formula, space group, system, functional, remark, result
alpha-alumina, R-3c, nitrogen replacing oxygen adjacent to zirconium replacing aluminum (N_O–Zr_Al), r2SCAN, -, "complex binding energy ((N_O-Zr_Al) (q = +2) from N_O (q = +1) + Zr_Al (q = +1), > 0 is attractive) -0.28 eV; complex binding energy ((N_O-Zr_Al) (q = +1) from N_O (q = 0) + Zr_Al (q = +1), > 0 is attractive) 0.14 eV; complex binding energy ((N_O-Zr_Al) (q = 0) from N_O (q = -1) + Zr_Al (q = +1), > 0 is attractive) 0.98 eV; complex binding energy ((N_O-Zr_Al) (q = -1) from N_O (q = -1) + Zr_Al (q = 0), > 0 is attractive) 0.18 eV; complex binding energy ((N_O-Zr_Al) (q = -2) from N_O (q = -1) + Zr_Al (q = -1), > 0 is attractive) -0.56 eV"
w-aluminum nitride, -, germanium replacing aluminum adjacent to yttrium replacing aluminum (Ge_Al–Y_Al), PBE0, -, "complex binding energy ((Ge_Al-Y_Al) (q = +1) from Ge_Al (q = +1) + Y_Al (q = 0), > 0 is attractive) 0.02 eV"
ferroelectric orthorhombic hafnium oxide, -, magnesium replacing hafnium adjacent to yttrium replacing hafnium (Mg_Hf–Y_Hf), r2SCAN, the host may rearrange around Mg_Hf(0), "complex binding energy ((Mg_Hf-Y_Hf) (q = -1) from Mg_Hf (q = 0) + Y_Hf (q = -1), > 0 is attractive) 0.70 eV"
monoclinic zirconia, -, magnesium replacing zirconium adjacent to strontium replacing zirconium (Mg_Zr–Sr_Zr), HSE06, -, "complex binding energy ((Mg_Zr-Sr_Zr) (q = -4) from Mg_Zr (q = -2) + Sr_Zr (q = -2), > 0 is attractive) -0.52 eV"
monoclinic gallium oxide, -, sulfur replacing oxygen adjacent to interstitial oxygen (S_O–O_i), HSE06, S_O–O_i(+4) can rearrange into a lower defect; S_O–O_i(+4) may not be converged; the host may rearrange around S_O–O_i(+4); S_O(+4) may not be converged; the host may rearrange around S_O(+4), "complex binding energy (Fermi level at the host's own trapped hole's level, > 0 is attractive) -0.13 eV"
α-quartz silica, P3221, aluminum replacing silicon adjacent to magnesium replacing silicon (Al_Si–Mg_Si), r2SCAN, the host may rearrange around Al_Si–Mg_Si(+2); the host may rearrange around Mg_Si(+1); a lower state of Mg_Si(+1) may be missing, "complex binding energy ((Al_Si-Mg_Si) (q = +2) from Al_Si (q = +1) + Mg_Si (q = +1), > 0 is attractive) 1.05 eV"